compound & symmetry & system & theory & remark & result & observed \\
\hline
ilmenite-type zinc metatitanate (0001) & R3̄, No. 148 & - & r2SCAN+rVV10 & - & surface semilocal ionisation energy 6.58 eV; surface semilocal electron affinity 3.11 eV & - \\
BaP2N4 & P-62m & - & r²SCAN & - & density 4.59 g/cm³; energy above competing phases 7 meV/atom; cohesive energy 5.03 eV/atom & - \\
InP (indium monophosphide) & - & +2% uniaxial strain along [111] & PET-OMat-S+D3(BJ) (machine-learned potential) & - & lowest optical phonon at the zone centre (negative if imaginary) 290.1 cm⁻¹ & - \\
LuMg₃ & Fm3̄m, No. 225 & - & r²SCAN & - & density 4.35 g/cm³; energy above competing phases 10 meV/atom; cohesive energy 2.39 eV/atom; states at Fermi level 0.47 per eV per atom & - \\
BeZnSeTe & P3m1, No. 156 & - & PET-MAD-S 1.6 (machine-learned potential) & - & volume 22.7 Å³/atom & - \\
K2SnAs2S6 & P-3 & - & r²SCAN & - & mean electron mass 0.59 m_e & - \\
BAlP2 & R3m & - & GGA-PBEsol & - & static permittivity 11.1 & - \\
LaCdGe & P63mc & - & GGA-PBEsol & - & resistivity times mean free path, ρλ (in the basal plane) 15.91 10⁻¹⁶ Ω m²; resistivity times mean free path, ρλ (along c) 15.21 10⁻¹⁶ Ω m²; Poisson's ratio (Hill average) 0.254; longitudinal speed of sound in a polycrystal 4.079 km/s; transverse speed of sound in a polycrystal 2.344 km/s; elastic Debye temperature 266.2 K & - \\
NaFeAs (sodium iron arsenide) & P4/nmm, No. 129 & (100) face, 3.9 Å film & GGA-PBEsol & doubtful & surface energy 1.09 J/m2 & - \\
zinc-blende ZnS & F-43m & - & GGA-PBEsol & - & mean electron mass 0.17 m_e & electron mass 0.34 m_e (cubic) \\
GaRuO4 & I41md & - & a study of an altermagnet's splitting in HSE06 (with r2SCAN's k-mesh correction) & from a coarse k-mesh & mean altermagnetic splitting in HSE06 0.114 eV & - \\
Nb₂SC MAX phase & P6₃/mmc, No. 194 & - & WC & - & density of states within about 0.4 eV of the Fermi level 0.440 states/eV per atom & - \\
TiTaIr₆B & P4/nmm, No. 129 & - & r²SCAN & - & net moment 0.00 μB/atom & - \\
elpasolite Rb₂NaYbF₆ & - & - & r²SCAN & - & calculated least direct gap 1.21 eV & - \\
CsLuCdTe₃ & Cmcm, No. 63 & - & r²SCAN & - & density 5.91 g/cm³; energy above competing phases -11 meV/atom; cohesive energy 3.40 eV/atom & density 6.106 g/cm³ (orthorhombic, X-ray density) \\
CsIF & I4/mmm & - & r2SCAN+rVV10 & - & change of the mean refractive index with pressure 27.14 10⁻³ per GPa; largest stress-optic coefficient 47.78 per TPa; largest acousto-optic figure of merit for longitudinal sound 24.4 10⁻¹⁵ s³/kg & - \\